Simulation summary

tetragonal zircon BiVO4 (I41/amd); r2SCAN; temperature derivative of the valence band maximum energy at 300 K without thermal expansion 0.31 meV/K; shift of the valence band top due to zero-point vibrations in a fixed cell 168 meV; phonon-induced shift of the valence band top at T = 300 K in a fixed cell 222 meV